formula & symmetry & functional & result \\
\hline
δ-MoN & P6$_3$mc & PET-OMAD-S (machine-learned potential) & conventional cell volume (16 atoms) 157.1 Å³; volume per atom 9.820 Å³ \\
AgF$_4$Mg & P2$_1$/c & DFT (r2SCAN) & conventional cell volume 145.2 Å³; number of atoms in the cell 12 \\
CaGe$_2$HfMg & Cmmm & DFT (PBEsol) & conventional cell volume (Z = 4) 403.7 Å³ \\
PdRhSb$_2$ & P2$_1$/m & BEEF-vdW & conventional cell volume (Z = 2) 163.9 Å³ \\
N$_2$SnZn & Pmn2$_1$ & DFT (r2SCAN) & conventional cell volume (8 atoms) 109.2 Å³ \\
In$_2$Y$_3$Zn & P4/mmm & DFT (PBEsol) & conventional cell volume (6 atoms) 145.3 Å³ \\
Br$_6$Cs$_2$GeSn & P4/m & SevenNet-l3i5 (machine-learned potential) & conventional cell volume 379.1 Å³; number of formula units Z 1 \\
Cd$_4$GeSe$_6$ & Cc & r²SCAN+rVV10 & conventional cell volume (Z = 4) 1162 Å³ \\
CuNbTiW & Pmmm & TM & conventional cell volume 61.68 Å³; number of atoms in the cell 4; volume per atom 15.42 Å³ \\
AsAuEu & P6$_3$/mmc & DFT (PBEsol) & conventional cell volume 134.6 Å³; number of atoms in the cell 6 \\
hexagonal GeSb2Te4 & R-3m & r²SCAN+rVV10 & conventional cell volume (hexagonal axes, Z = 3) 650.2 Å³; volume per atom 30.96 Å³ \\
GeMgS$_3$Sn & P3m1 & PET-OMat-S (machine-learned potential) & conventional cell volume 126.5 Å³; number of formula units Z 1; volume per atom 21.09 Å³ \\